crystal & space group & system & theory & remark & result \\
\hline
Tb$_4$Fe$_3$B$_6$ & #12 & (001) face, outermost layer half a layer of Fe, subsurface 2 Tb & r2SCAN & 4f moments left out & moment within spheres of topmost atoms (Fe) 2.96 μB \\
ordered Ba$_{1.5}$Sr$_{0.5}$Si & #26 & electrons & HSE06 + spin-orbit coupling & - & highest power factor over relaxation time (with a coefficient of at least 100 microvolt per K, 300 K) 3.0 ×10¹⁰ W/(m K² s); highest power factor over relaxation time (with a coefficient of at least 100 microvolt per K, 600 K) 11 ×10¹⁰ W/(m K² s) \\
InGa2N3 & Cmc21 & Ga vacancy & r2SCAN with HSE06 band edges & further charges may be stable & transition level above valence band (+3/+2) 0.65 eV; transition level below conduction band (+3/+2) 1.51 eV; transition level above valence band (+2/+1) 1.05 eV; transition level below conduction band (+2/+1) 1.11 eV; transition level above valence band (0/-1) 1.39 eV; transition level below conduction band (0/-1) 0.77 eV \\
C$_{15}$H$_{15}$F$_3$N$_4$O$_2$ & #2 & - & r2SCAN + spin-orbit coupling & - & valence spin splitting 0.00 meV; valence spin splitting coefficient α 0.00 eV Å; conduction spin splitting 0.00 meV; conduction spin splitting coefficient α 0.00 eV Å \\
FrAl$_5$S$_8$ & #12 & - & HSE06 & - & calculated band gap 2.9 eV \\
NbNiP$_2$ & #194 & - & r2SCAN & - & unscreened plasma energy of free electrons 4.51 eV; least unscreened plasma energy over polarisations 3.57 eV; lowest plasmon 21.16 eV; sunlight absorbed by an opaque piece 49 %; daylight through a 10 nm film 26 %; width of hyperbolic range 0.00 eV \\
Cu$_2$Au$_8$Ga & #12 & - & r2SCAN & - & interband ε2 (0.5 eV) 101; interband ε2 (0.75 eV) 55; interband ε2 (1 eV) 24; interband ε2 (1.25 eV) 15; interband ε2 (1.5 eV) 11; interband ε2 (2 eV) 7.8 \\
olivine-type CaMnGeO$_4$ & - & - & r2SCAN+U and HSE06 & - & electronic permittivity 3.12; ionic permittivity 5.38; refractive index 1.77; birefringence 0.094; reflectance below the gap 0.077; electronic polarisability 9.33 Å³ per formula unit \\
Ni$_3$Zn$_4$ & #166 & - & r2SCAN & - & wavelength (dip in reflectance) 470 nm; reflectance (dip in reflectance) 42 % \\
BaPb3 & R-3m & (0001) surface, 22.9 Å film & r2SCAN+rVV10 & doubtful: it includes the strain energy of another functional's geometry & surface energy 0.5 J/m2 \\
AgSb$_2$F$_{12}$ & #2 & sheet, 2-layer slab & r2SCAN+D3(BJ) & - & cleavage energy 0.2 J/m2 \\
FeTi2(PO4)3 & R-3c & (01-12) surface, ending in half a plane of Fe over O & r2SCAN & - & tensile surface stress averaged over directions 0.5 N/m \\
Fe2V3Sb(PO4)6 & P1 & - & r2SCAN+U & - & hole mass (at 11° from b) 24 m_e \\
Ag$_2$GaBi & #166 & - & r2SCAN & - & colour CIELAB (L*) 86; colour CIELAB (a*) -1; colour CIELAB (b*) 8; colour CIELAB (C*) 8 \\
MgAl2GeN4 & I-42m & +3% biaxial strain in the (100) plane & PBEsol & - & volume 11 Å³/atom \\
AgSn$_2$Se$_3$ & #71 & (010) face, d$_{slab}$ = 5.7 Å & PBEsol & doubtful & density of states within about 0.2 eV of the Fermi level 0.401 states/eV per atom \\
I-42d MgGeP2(001) on Pm-3m BaZrO3(100) & - & - & r2SCAN+rVV10 & - & work of separation 1.24 J/m²; shortest distance across 1.72 Å; interface dipole 2.99 eV \\
Zr$_8$Pt$_3$Ag & #123 & - & r2SCAN & - & states at the Fermi level 0.48 per eV per atom \\
Cs$_2$LiInSb$_2$ & #72 & 121Sb Mössbauer spectrum & r2SCAN+rVV10 & - & isomer shift against InSb (Sb) 0.51 mm/s; quadrupole coupling (Sb) 9.38 mm/s; field gradient Vzz (Sb) -21.4 ×10²¹ V/m²; field gradient's asymmetry (Sb) 0.05 \\
La$_2$MnGe$_4$ & #38 & - & r2SCAN & - & volume 23 Å³/atom \\
amorphous Si$_{0.87}$Ge$_{0.13}$O$_2$ & - & - & r2SCAN+rVV10 & a learned potential made the glass; the cells have voids & mean Born charge (Ge) 3.14 e; mean Born charge (O) -1.61 e; mean Born charge (Si) 3.24 e \\
KTl$_2$TiCl$_6$ & #2 & - & r2SCAN+U+rVV10 & - & electron mass (at 13° from a) 3.1 m_e; electron mass (at 18° from the normal to the ac plane) 5.5 m_e; electron mass (at 4° from the normal to the ab plane) 11 m_e \\
F9 K5 Th1 & Cmc21 & - & r2SCAN & - & formation energy -3.5 eV/atom \\
MgHfPd$_2$ & #225 & - & r2SCAN-L & - & calculated band gap 0.0 eV \\